Compound; Symmetry; Theory; Result
CaTiGe3; P63/mmc; DFT (r2SCAN); "energy above hull 94 meV/atom; cohesive energy 4.19 eV/atom; states at Fermi level 0.45 per eV per atom; unenhanced Sommerfeld coefficient 5.30 mJ/(mol K²); density 5.08 g/cm³"
La2Pd2In; Immm; DFT (r2SCAN); "energy above hull 46 meV/atom; cohesive energy 4.54 eV/atom; states at Fermi level 0.70 per eV per atom; unenhanced Sommerfeld coefficient 8.25 mJ/(mol K²); density 8.18 g/cm³"
La2Pd4AuSb3; P-4m2; DFT (r2SCAN); "energy above hull 9 meV/atom; cohesive energy 4.45 eV/atom; states at Fermi level 0.36 per eV per atom; unenhanced Sommerfeld coefficient 8.4 mJ/(mol K²); density 9.40 g/cm³; formation energy with spin-orbit coupling -0.910 eV/atom"
calcium platinum copper boride (CaPt6CuB2); P6/mmm; DFT (r2SCAN); "energy above hull 48 meV/atom; cohesive energy 5.78 eV/atom; states at Fermi level 0.30 per eV per atom; unenhanced Sommerfeld coefficient 7.0 mJ/(mol K²); density 14.74 g/cm³; formation energy with spin-orbit coupling -0.505 eV/atom"
barium copper zinc germanide (BaCuZnGe2); I-4m2; DFT (r2SCAN); "energy above hull 29 meV/atom; cohesive energy 3.43 eV/atom; states at Fermi level 0.31 per eV per atom; unenhanced Sommerfeld coefficient 3.70 mJ/(mol K²); density 6.60 g/cm³"
La7Al intermetallic; Fm-3m; DFT (r2SCAN); "energy above hull 74 meV/atom; cohesive energy 3.94 eV/atom; states at Fermi level 1.09 per eV per atom; unenhanced Sommerfeld coefficient 20.48 mJ/(mol K²); density 6.26 g/cm³"
C24H12Cl4N4O2S8; P-1; r²SCAN+rVV10; "energy above hull 344 meV/atom; cohesive energy 4.94 eV/atom; states at Fermi level 0.10 per eV per atom; unenhanced Sommerfeld coefficient 12.4 mJ/(mol K²); density 1.93 g/cm³"
YGa3Al2; C2/c; DFT (r2SCAN); "energy above hull 95 meV/atom; cohesive energy 3.60 eV/atom; states at Fermi level 0.25 per eV per atom; unenhanced Sommerfeld coefficient 3.48 mJ/(mol K²); density 5.11 g/cm³"
Zr4CTe5; C2/m; r²SCAN+rVV10; "energy above hull 75 meV/atom; cohesive energy 5.41 eV/atom; states at Fermi level 0.53 per eV per atom; unenhanced Sommerfeld coefficient 12.4 mJ/(mol K²); density 6.78 g/cm³; formation energy with spin-orbit coupling -0.991 eV/atom"
ScFeIn5 intermetallic; P4/mmm; DFT (r2SCAN); "energy above hull 43 meV/atom; cohesive energy 3.15 eV/atom; states at Fermi level 0.32 per eV per atom; unenhanced Sommerfeld coefficient 5.25 mJ/(mol K²); density 7.36 g/cm³"
HfNbMo intermetallic; I4mm; DFT (r2SCAN); "energy above hull 47 meV/atom; cohesive energy 6.19 eV/atom; states at Fermi level 1.26 per eV per atom; unenhanced Sommerfeld coefficient 8.88 mJ/(mol K²); density 11.09 g/cm³; formation energy with spin-orbit coupling -0.055 eV/atom"
Pa3Ru2RhGa3; P-62m; DFT (r2SCAN); "energy above hull 0.0 meV/atom; cohesive energy 5.80 eV/atom; states at Fermi level 0.69 per eV per atom; unenhanced Sommerfeld coefficient 14.67 mJ/(mol K²); density 11.92 g/cm³; formation energy with spin-orbit coupling -0.761 eV/atom"
Ca5Pd6In intermetallic; Immm; DFT (r2SCAN); "energy above hull 64 meV/atom; cohesive energy 3.78 eV/atom; states at Fermi level 0.36 per eV per atom; unenhanced Sommerfeld coefficient 10.2 mJ/(mol K²); density 6.37 g/cm³"
Ca4CuZn3 intermetallic; Pmm2; DFT (r2SCAN); "energy above hull 2 meV/atom; cohesive energy 2.29 eV/atom; states at Fermi level 0.67 per eV per atom; unenhanced Sommerfeld coefficient 12.72 mJ/(mol K²); density 3.41 g/cm³"
YbMgGa4 intermetallic; P-6m2; DFT (r2SCAN); "energy above hull 0.0 meV/atom; cohesive energy 2.97 eV/atom; states at Fermi level 0.22 per eV per atom; unenhanced Sommerfeld coefficient 3.12 mJ/(mol K²); density 6.96 g/cm³; formation energy with spin-orbit coupling -0.455 eV/atom"
Zr2ZnB2; Cmmm; DFT (r2SCAN); "energy above hull 6 meV/atom; cohesive energy 5.81 eV/atom; states at Fermi level 0.21 per eV per atom; unenhanced Sommerfeld coefficient 2.40 mJ/(mol K²); density 6.59 g/cm³"